DFT results

Task: estimate the r²SCAN result for dilithium peroxide in R3m.
Answer: cell volume (hexagonal axes) 109.3 Å³, number of formula units Z 3 and volume per atom 9.110 Å³

Q: What does r²SCAN give for HfNbIr4B4 in P1?
A: The cell volume V is 117.7 Å³ and the number of atoms in the cell is 10.

Task: estimate the r²SCAN result for Sn₃Ge₅ in P4̄3m.
Answer: volume of the conventional unit cell 218.1 Å³ and number of atoms in the cell 8

Task: estimate the HSE result for MgCd3SeTe3 in P3m1.
Answer: volume of the unit cell 266.3 Å³ and number of atoms in the cell 8

Q: What does HISS give for Al₆Cu₂PtRu₃ in I4mm?
A: The cell volume V is 314.9 Å³, the number of atoms in the cell is 24 and the volume per atom is 13.12 Å³.

Task: estimate the r²SCAN result for Cr₃Ta₃C₂N₄ in P3m1.
Answer: cell volume V (Z = 1) 120.1 Å³

Task: estimate the OFR2 result for TiZrAs in I4/mmm.
Answer: cell volume 209.5 Å³ and number of atoms in the cell 12

Task: estimate the GGA-PBEsol result for TiCr₂S₄ in C2/m.
Answer: conventional cell volume 223.6 Å³ and number of atoms in the cell 14